Calculated properties

In2 S1 Se2 (I41md, tetragonal) by Boltzmann equation in r²SCAN => coherence fraction κC/(κP + κC) at 300 K from r2SCAN BTE calculations 8.92 %, ratio of the largest to the smallest principal lattice thermal conductivity at 300 K calculated with r2SCAN 1.22, lattice thermal conductivity along the least conductive direction at 300 K (r2SCAN) 1.08 W/(m K), mean phonon Γ/ω (r2SCAN, 300 K) 5.4 %, direction-averaged lattice contribution to the thermal conductivity at 300 K from Boltzmann transport theory at the r2SCAN level 1.24 W/(m K)
Ag2ZnGeTe4 (I-42m) by Boltzmann equation in r²SCAN+rVV10 => coherence fraction κC/(κP + κC) at 300 K from r2SCAN BTE calculations 7.78 %, average phonon linewidth-to-frequency ratio at 300 K from the Boltzmann transport equation with r2SCAN 4.31 %
Gd3 In1 O6 (R-3, rhombohedral) by Boltzmann equation in r²SCAN => coherence fraction κC/(κP + κC) at 300 K from r2SCAN BTE calculations 4.21 %, average phonon linewidth-to-frequency ratio at 300 K from the Boltzmann transport equation with r2SCAN 1.73 %
ZnIn2GeAs4 (I-42m) by Boltzmann equation in r²SCAN+rVV10 => coherence fraction κC/(κP + κC) at 300 K from r2SCAN BTE calculations 0.82 %, lattice thermal conductivity anisotropy ratio κ_max/κ_min at 300 K (BTE, r2SCAN) 1.03, worst-direction phonon thermal conductivity kph at 300 K (Boltzmann transport, r2SCAN) 13.03 W/(m K), average phonon linewidth-to-frequency ratio at 300 K from the Boltzmann transport equation with r2SCAN 1.07 %, direction-averaged lattice thermal conductivity κL at 300 K from dispersion-corrected r2SCAN 13.34 W/(m K)
defect chalcopyrite CdGa2Te4 by Boltzmann equation in r²SCAN+rVV10 => coherence fraction κC/(κP + κC) at 300 K from r2SCAN BTE calculations 1.00 %, lattice thermal conductivity anisotropy ratio κ_max/κ_min at 300 K (BTE, r2SCAN) 1.16, worst-direction phonon thermal conductivity kph at 300 K (Boltzmann transport, r2SCAN) 3.32 W/(m K), average phonon linewidth-to-frequency ratio at 300 K from the Boltzmann transport equation with r2SCAN 1.00 %, direction-averaged lattice thermal conductivity κL at 300 K from dispersion-corrected r2SCAN 3.49 W/(m K)
ZrSiO4 (I41/amd) by Boltzmann equation in r²SCAN => coherence fraction κC/(κP + κC) at 300 K from r2SCAN BTE calculations 2.00 %, lattice thermal conductivity anisotropy ratio κ_max/κ_min at 300 K (BTE, r2SCAN) 1.20, worst-direction phonon thermal conductivity kph at 300 K (Boltzmann transport, r2SCAN) 20.21 W/(m K), average phonon linewidth-to-frequency ratio at 300 K from the Boltzmann transport equation with r2SCAN 0.90 %, direction-averaged lattice contribution to the thermal conductivity at 300 K from Boltzmann transport theory at the r2SCAN level 21.53 W/(m K), r2SCAN orientationally averaged lattice thermal conductivity κ_lat for 20 nm grains at 300 K 7.39 W/(m K); vs measured: thermal conductivity = 5.02 W/(m K) (zircon, ceramic, 298 K)